Simulation summary

r2SCAN run on Y2PdAuGa4 in #38 finished: number of electrons in occupied 4d states per Y atom = 2.1, Y 4d-band center vs. E_F (occupied states) = -2.69 eV, number of electrons in occupied 4d states per Pd atom = 9.2, Pd 4d-band center vs. E_F (occupied states) = -3.59 eV, number of electrons in occupied 5d states per Au atom = 9.5, Au 5d-band center vs. E_F (occupied states) = -5.59 eV
r²SCAN+rVV10 run on C11H13Cl2N3O8 in #4 finished: number of electrons in occupied 2p states per C atom = 2.8, occupied C 2p band centre relative to the VBM = -5.46 eV, number of electrons in occupied 1s states per H atom = 0.6, occupied H 1s band centre relative to the VBM = -6.65 eV, number of electrons in occupied 2p states per O atom = 4.7, occupied O 2p band centre relative to the VBM = -3.76 eV
r2SCAN run on ScMgIr2Ga2 in #164 finished: number of electrons in occupied 3d states per Sc atom = 1.9, Sc 3d-band center vs. E_F (occupied states) = -2.54 eV, number of electrons in occupied 5d states per Ir atom = 8.2, Ir 5d-band center vs. E_F (occupied states) = -2.86 eV, number of electrons in occupied 4s states per Ga atom = 1.2, Ga 4s-band center vs. E_F (occupied states) = -7.46 eV
r2SCAN run on BaCuAsS3 in #55 finished: number of electrons in occupied 5p states per Ba atom = 6.0, occupied Ba 5p band centre relative to the VBM = -12.75 eV, number of electrons in occupied 3d states per Cu atom = 9.8, occupied Cu 3d band centre relative to the VBM = -1.55 eV, number of electrons in occupied 4s states per As atom = 1.8, occupied As 4s band centre relative to the VBM = -10.88 eV
r2SCAN run on ordered ScMg0.5Zn0.5Au2 in #166 finished: number of electrons in occupied 3d states per Sc atom = 2.0, Sc 3d-band center vs. E_F (occupied states) = -2.55 eV, number of electrons in occupied 5d states per Au atom = 9.7, Au 5d-band center vs. E_F (occupied states) = -5.09 eV, number of electrons in occupied 3d states per Zn atom = 10, Zn 3d-band center vs. E_F (occupied states) = -7.50 eV
r²SCAN+U run on BaLa4Cu5O12 in P4/m finished: number of electrons in occupied 5p states per Ba atom = 5.9, occupied Ba 5p band centre relative to the VBM = -11.74 eV, number of electrons in occupied 5d states per La atom = 1.2, occupied La 5d band centre relative to the VBM = -3.14 eV, number of electrons in occupied 4f states per La atom = 0.2, occupied La 4f band centre relative to the VBM = -2.02 eV
r2SCAN run on AuSb2P in #25 finished: number of electrons in occupied 5d states per Au atom = 9.6, Au 5d-band center vs. E_F (occupied states) = -4.97 eV, number of electrons in occupied 5s states per Sb atom = 1.8, Sb 5s-band center vs. E_F (occupied states) = -9.22 eV, number of electrons in occupied 5p states per Sb atom = 3.1, Sb 5p-band center vs. E_F (occupied states) = -3.71 eV
r2SCAN run on MgPtZn2 in #59 finished: number of electrons in occupied 5d states per Pt atom = 9.4, Pt 5d-band center vs. E_F (occupied states) = -3.61 eV, number of electrons in occupied 3d states per Zn atom = 10, Zn 3d-band center vs. E_F (occupied states) = -7.70 eV
r2SCAN run on Sc3RhIn3Sn2 in #189 finished: number of electrons in occupied 5p states per In atom = 2.3, In 5p-band center vs. E_F (occupied states) = -3.70 eV, number of electrons in occupied 5s states per Sn atom = 1.3, Sn 5s-band center vs. E_F (occupied states) = -8.28 eV, number of electrons in occupied 5p states per Sn atom = 3.2, Sn 5p-band center vs. E_F (occupied states) = -3.16 eV
r²SCAN+rVV10 run on La12Co5Rh in C2/m finished: number of electrons in occupied 4d states per Rh atom = 8.3, Rh 4d-band center vs. E_F (occupied states) = -2.92 eV
r²SCAN+rVV10 run on La6AsP5 in C2/m finished: number of electrons in occupied 5d states per La atom = 1.9, number of electrons in occupied 4f states per La atom = 0.2, La 4f-band center vs. E_F (occupied states) = -1.14 eV, number of electrons in occupied 4s states per As atom = 1.6, As 4s-band center vs. E_F (occupied states) = -9.45 eV, number of electrons in occupied 4p states per As atom = 3.9
r²SCAN+rVV10 run on Hg3Te2Cl2 in #199 finished: number of electrons in occupied 3p states per Cl atom = 5.8, occupied Cl 3p band centre relative to the VBM = -1.40 eV